Simulation summary

MnNiAl2 (P4/mmm, no. 123)
functional: rVV10
total magnetic moment: 2.09 μB/formula unit

TbFeO3 (Pnma)
functional: r2SCAN+U
remark: 4f moments left out
total magnetic moment: 0.00 μB/formula unit

Co4GeSi (P4/mmm, no. 123)
functional: HSE06
remark: another spin order may be lower
total magnetic moment: 5.26 μB/formula unit

Ti6Ga2C (Fm-3m, no. 225)
functional: rev-vdW-DF2
total magnetic moment: 2.00 μB/formula unit

InMoF6 (R-3, no. 148)
functional: r2SCAN+U
total magnetic moment: 3.00 μB/formula unit

Co3NiCu4 (C2, no. 5)
functional: PW91
remark: another spin order may be lower
total magnetic moment: 5.23 μB/formula unit

WOBr3 (tungsten oxytribromide) (P4_2/mnm, no. 136)
functional: r2SCAN+U+rVV10
total magnetic moment: 0.00 μB/formula unit

Mn2Ni4InGa (R-3m, no. 166)
functional: LDA
remark: another spin order may be lower
total magnetic moment: 7.84 μB/formula unit

LiHCO2·H2O (Amm2, no. 38)
functional: vdW-DF3-opt2
total magnetic moment: 0.00 μB/formula unit

ReMn2Rh3 (P4/mmm, no. 123)
functional: r2SCAN
total magnetic moment: 0.00 μB/formula unit

K2VCl4F (P4/mmm)
functional: r2SCAN+U+rVV10
total magnetic moment: 0.00 μB/formula unit

ZrCoZnIn (F-43m, no. 216)
functional: r2SCAN
total magnetic moment: 0.00 μB/formula unit